Computed values

Compound & Method & Interface energy per unit area [J m⁻²] \\
\hline
GaN (0001) contacted by Y & r²SCAN & -3.15 \\